Simulation summary

[r²SCAN] geikielite (TiMgO₃), at 300 K: size of cubic forces relative to harmonic forces in per cent for classical thermal motion = 14, percentage contribution of four-phonon processes to the scattering of heat-carrying phonons = 4, coherence contribution to lattice thermal conductivity in percent = 5
[r²SCAN+rVV10] ordered Mg₀.₅Cd₀.₅SnAs₂ (I4̄), at 300 K: size of cubic forces relative to harmonic forces in per cent for classical thermal motion = 18, percentage contribution of four-phonon processes to the scattering of heat-carrying phonons = 14, coherence contribution to lattice thermal conductivity in percent = 1